Computed values

formula, symmetry, theory, remark, net moment [μB/formula unit]
CaSn6, R-3m, r²SCAN, -, 0.00
Ce2PdIn8, P4/mmm, vdW-DF2, other calculations of this phase find no net moment, 1.62
AgFeS2, I-42d, r²SCAN, -, 0.00
CsSbTe4, P2_1/m, r2SCAN+rVV10, -, 0.00
CoCrSi2, P2_1, r²SCAN, -, 0.78
AgScV2Te4, P2_1/m, HSE, -, 0.00
B7AsP6, P3m1, r²SCAN, -, 0.00
Cr3RhTe8, R-3m, r2SCAN+rVV10, -, 7.70
FeI3, R-3, r2SCAN+rVV10, other calculations of this phase find no net moment, 5.0
Ti4TaIr, C2/m, r²SCAN, -, 0.00
CrMnSe2, P4/mmm, r²SCAN, another spin order may be lower, 8.99
Nd2O3, Cmc2_1, r²SCAN, 4f moments left out, 0.00
CaIn7Sn, Fmm2, GGA-PBEsol, -, 0.00
BaMgZnP2, P3m1, r2SCAN+rVV10, -, 0.00
CoInCr4Se8, F-43m, r²SCAN, -, 9.92
Sc3MgRh2, P4/mmm, r²SCAN, -, 0.00
CdZn4S5, P3m1, r2SCAN+rVV10, -, 0.00
Mg2CrO4, Fd-3m, r²SCAN, -, 0.00
Ni3Ga4, Ia-3d, r²SCAN, -, 0.00
Co2CuAl, P4/mmm, rev-vdW-DF2, another spin order may be lower, 1.82
BeMnF6, Imm2, r2SCAN+U, -, 0.00
K2TeSe2, Cmc2_1, r2SCAN+rVV10, -, 0.00
Cs3PdH3, P4/mmm, r2SCAN+rVV10, -, 0.00
Sc6In2O, P4/mmm, r²SCAN, -, 0.00